First-principles data

r²SCAN+U+rVV10 gives K2MoBr5Cl in C2 a valence-band separation E$_{v1}$ − E$_{v2}$ within the VBM spin channel of 0.00 eV. r²SCAN+U predicts that B$_4$CeCr$_3$O$_{12}$ in R32, #155 has a valence-band separation E$_{v1}$ − E$_{v2}$ within the VBM spin channel of 1.47 eV and a splitting between the highest spin-up and highest spin-down valence states of 2.26 eV. r²SCAN predicts that AuCrS2 in R3m has a valence-band separation E$_{v1}$ − E$_{v2}$ within the VBM spin channel of 0.00 eV. r²SCAN+rVV10 predicts that Br$_6$HgOs in C2/c, #15 has a valence-band separation E$_{v1}$ − E$_{v2}$ within the VBM spin channel of 0.00 eV. r²SCAN predicts that CuFe(NO)(CN)5 in I4mm has a valence-band separation E$_{v1}$ − E$_{v2}$ within the VBM spin channel of 0.26 eV. r²SCAN gives copper(II) metavanadate in C2/c, #15 a valence-band separation E$_{v1}$ − E$_{v2}$ within the VBM spin channel of 0.03 eV. r²SCAN gives ordered Rb$_{1.5}$Li$_{0.5}$TcO$_4$ in P$\bar{3}$m1, #164 a valence-band separation E$_{v1}$ − E$_{v2}$ within the VBM spin channel of 0.06 eV. r²SCAN+U predicts that CrMg$_{14}$O$_{16}$V in Pmmm, #47 has a valence-band separation E$_{v1}$ − E$_{v2}$ within the VBM spin channel of 0.65 eV. r²SCAN+U+rVV10 gives I$_6$MnRbSb in P312, #149 a valence-band separation E$_{v1}$ − E$_{v2}$ within the VBM spin channel of 0.00 eV. r²SCAN+U predicts that CoF$_6$LiTl$_2$ in Immm, #71 has a valence-band separation E$_{v1}$ − E$_{v2}$ within the VBM spin channel of 0.01 eV. r²SCAN+U gives FeNpO$_6$Pb in P$\bar{3}$1c, #163 a valence-band separation E$_{v1}$ − E$_{v2}$ within the VBM spin channel of 0.00 eV. r²SCAN gives CuGdS$_2$ in P2$_1$/c, #14 a valence-band separation E$_{v1}$ − E$_{v2}$ within the VBM spin channel of 0.02 eV. r²SCAN+U predicts that F$_6$Tl$_2$VZn in Fm$\bar{3}$m, #225 has a valence-band separation E$_{v1}$ − E$_{v2}$ within the VBM spin channel of 0.00 eV and a splitting between the highest spin-up and highest spin-down valence states of 2.80 eV. r²SCAN gives Cu$_2$LaO$_4$ in I4$_1$/a, #88 a valence-band separation E$_{v1}$ − E$_{v2}$ within the VBM spin channel of 0.07 eV. r²SCAN gives EuGd$_2$O$_4$ in Fd$\bar{3}$m, #227 a valence-band separation E$_{v1}$ − E$_{v2}$ within the VBM spin channel of 0.00 eV. r²SCAN gives Ba$_2$CuO$_6$U in I4/mmm, #139 a valence-band separation E$_{v1}$ − E$_{v2}$ within the VBM spin channel of 0.02 eV. r²SCAN predicts that Li$_4$O$_6$OsRh in C2, #5 has a valence-band separation E$_{v1}$ − E$_{v2}$ within the VBM spin channel of 0.02 eV. r²SCAN+U+rVV10 gives iron(III) vanadate in P$\bar{1}$, #2 a valence-band separation E$_{v1}$ − E$_{v2}$ within the VBM spin channel of 0.02 eV. r²SCAN+U predicts that double perovskite FeO$_6$SbSr$_2$ in P2$_1$/c, #14 has a valence-band separation E$_{v1}$ − E$_{v2}$ within the VBM spin channel of 0.17 eV. r²SCAN gives K$_2$O$_3$Rh in P6$_3$/mcm, #193 a valence-band separation E$_{v1}$ − E$_{v2}$ within the VBM spin channel of 0.00 eV. r²SCAN+rVV10 gives Cs$_2$PbS$_4$U in P2/m, #10 a valence-band separation E$_{v1}$ − E$_{v2}$ within the VBM spin channel of 0.30 eV. r²SCAN+rVV10 predicts that PaS$_8$Sc$_3$Tl$_3$ in R$\bar{3}$m, #166 has a valence-band separation E$_{v1}$ − E$_{v2}$ within the VBM spin channel of 1.14 eV. r²SCAN gives CClGdN$_2$ in P2$_1$/m, #11 a valence-band separation E$_{v1}$ − E$_{v2}$ within the VBM spin channel of 0.06 eV. r²SCAN+U gives cobalt orthotellurate in R3, #146 a valence-band separation E$_{v1}$ − E$_{v2}$ within the VBM spin channel of 0.00 eV.